First-principles data

Calculations on Rb3TlCe2Se6 (C2/m) with r2SCAN+rVV10 yield a theoretical lowest direct bandgap including spin-orbit interaction of 0.50 eV.
Calculations on CsLiPbS$_{2}$ (cesium lithium lead sulfide) (C2/m, no. 12) with r2SCAN+rVV10 yield a theoretical lowest direct bandgap including spin-orbit interaction of 2.07 eV.
With r2SCAN+rVV10, we obtain for Cs2HfS3 (Cmcm) a theoretical lowest direct bandgap including spin-orbit interaction of 2.32 eV.
Calculations on Cs4SrI6 (R-3c) with r2SCAN+rVV10 yield a theoretical lowest direct bandgap including spin-orbit interaction of 4.11 eV.
Calculations on AgAlSnSe$_{4}$ (silver aluminum tin selenide) (I$\bar{4}$, no. 82) with r2SCAN+rVV10 yield a theoretical lowest direct bandgap including spin-orbit interaction of 1.46 eV.
Calculations on SrPb$_{4}$Se$_{5}$ (strontium lead selenide) (Immm, no. 71) with r2SCAN+rVV10 yield a theoretical lowest direct bandgap including spin-orbit interaction of 0.52 eV.
Calculations on PaSc$_{2}$IO$_{8}$ (Cmmm, no. 65) with r²SCAN yield a theoretical lowest direct bandgap including spin-orbit interaction of 2.56 eV.
With r²SCAN, we obtain for ThPaN$_{3}$ (thorium protactinium nitride) (Pnma, no. 62) a theoretical lowest direct bandgap including spin-orbit interaction of 2.00 eV.
With r²SCAN, we obtain for KTlMo$_{2}$O$_{8}$ (potassium thallium molybdenum oxide) (P$\bar{3}$m1, no. 164) a theoretical lowest direct bandgap including spin-orbit interaction of 3.65 eV.
Calculations on BaPb2Cl6 (P-31m) with r2SCAN+rVV10 yield a theoretical lowest direct bandgap including spin-orbit interaction of 3.35 eV.
Calculations on TaAsPCl$_{13}$ (Cmc2$_{1}$, no. 36) with r2SCAN+rVV10 yield a theoretical lowest direct bandgap including spin-orbit interaction of 3.11 eV.
Calculations on Cs$_{2}$TlCl$_{3}$ (cesium thallium chloride) (R$\bar{3}$c, no. 167) with r2SCAN+rVV10 yield a theoretical lowest direct bandgap including spin-orbit interaction of 3.35 eV.
Calculations on Rb$_{2}$HgGa$_{2}$Cl$_{6}$ (rubidium mercury gallium chloride) (P$\bar{1}$, no. 2) with r2SCAN+rVV10 yield a theoretical lowest direct bandgap including spin-orbit interaction of 3.86 eV.
With r2SCAN+rVV10, we obtain for AlTe (aluminum telluride) (R3m, no. 160) a theoretical lowest direct bandgap including spin-orbit interaction of 2.12 eV.
With r2SCAN+rVV10, we obtain for Li$_{2}$YBiTe$_{4}$ (lithium yttrium bismuth telluride) (P2/m, no. 10) a theoretical lowest direct bandgap including spin-orbit interaction of 1.12 eV.
With r²SCAN, we obtain for Hf$_{2}$ON$_{2}$ (C2/m, no. 12) a theoretical lowest direct bandgap including spin-orbit interaction of 2.65 eV.